Within DFT (r2SCAN), HfPdCu4 (F-43m, #216) (remark: metallic, and in good metals electrons carry most of the heat) is found to have an electronic thermal conductivity by Wiedemann Franz at 300 K of 36 W/(m K), a bulk over shear modulus of 2.52, a longitudinal sound speed of 4.88 km/s, a transverse sound speed of 2.49 km/s, a mean sound speed of 2.78 km/s, a Debye temperature of 350 K and a minimum lattice thermal conductivity of 0.98 W/(m K).
Antisite Se on the Cd sublattice in CdSe (P63mc, #186) (at (0, 0, 0), Wyckoff 2a) was studied in r2SCAN+rVV10 with HSE06 band edges (remark: further charges may be stable), where its zero phonon line (electron capture at charge +1) equals 1.06 eV, its relaxation energy (electron capture at charge +1) equals 0.54 eV, its mean phonon energy (electron capture at charge +1) equals 19 meV, its lower bound on the Huang Rhys factor (electron capture at charge +1) equals 29.3, its classical barrier to nonradiative capture (electron capture at charge +1) equals 0.12 eV and its emission peak if radiative (electron capture at charge +1) equals 0.51 eV.
Within DFT (r2SCAN), NH4GdP4O12 (C2/c) is found to have a nearest neighbours (N–H) of 1.03 Å, a nearest neighbours (P–O) of 1.48 Å and a nearest neighbours (Gd–O) of 2.36 Å.
A Li-for-Mg substitution in MgGeN2 (I-42d, #122) (at the chemical potentials of the host's decomposition phases) was studied in r2SCAN with HSE06 band edges (remark: further charges may be stable), where its formation energy with Fermi level at valence band top (charge 0) equals 2.46 eV and its formation energy with Fermi level at valence band top (charge -1) equals 3.49 eV.
TlCuF4 (I4/mcm) was studied in DFT (r2SCAN), where its states at Fermi level with spin-orbit coupling equals 0.20 per eV per atom.
Within DFT (PBEsol), La6PtSe5 (C2/m, #12) (remark: without LO-TO splitting) is found to have a highest zone-center phonon of 179 cm⁻¹.
Within r2SCAN+U, BaMn2O4 (Pbcm, #57) is found to have a lowest optical vibration of 59 cm⁻¹.
Within r2SCAN+D3(BJ), Rb2TeO3 (P321, #150) is found to have a lowest optical phonon at the zone centre (negative if imaginary) of 62.72 cm⁻¹, a mean electronic relative permittivity of 2.732, a long-wavelength refractive index (mean over directions) of 1.653 and a birefringence (extraordinary less ordinary index) of -0.044.
Pd2AgAu3In3 (P-62m, #189) was studied in DFT (r2SCAN), where its mean Bader basin volume (Pd) equals 17.8 Å³, its mean Bader basin volume (Ag) equals 16.2 Å³, its mean Bader basin volume (Au) equals 20.4 Å³ and its mean Bader basin volume (In) equals 16.7 Å³.
Within hybrid DFT (HSE06), Na3In2GaO6 (C2/m, #12) (at the lattice parameters of Ag3In2GaO6) is found to have a theoretical smallest direct gap of 2.437 eV.
Within DFT (r2SCAN), Ti4RuS8 (C2/m, #12) is found to have a magnetic moment of 0.0 μB per atom.
Holes in Cu2SnS3 (Cc) was studied in r2SCAN + SOC (remark: The undoped crystal's own electrons and holes change the coefficient by 10 μV/K or more up to 10¹⁹ per cm³ at 300 K, up to 10²⁰ at 600 K and up to 10²⁰ at 900 K, and the second set's often at heavier doping and lower temperature too. Those values, of which some even have their sign reversed, hang on the gap, and on giving electrons and holes the same relaxation time. r2SCAN usually makes a gap too narrow. HSE06 gives these bands a gap of 0.57 eV), where its highest power factor over relaxation time (300 K) equals 13 ×10¹⁰ W/(m K² s), its highest power factor over relaxation time (600 K) equals 35 ×10¹⁰ W/(m K² s) and its highest power factor over relaxation time (900 K) equals 51 ×10¹⁰ W/(m K² s).